orthorhombic Mg2La3ScZr2O2 [Fmmm]; r2SCAN meta-GGA; mean distance from La to its 2 nearest neighbours: 2.624 Å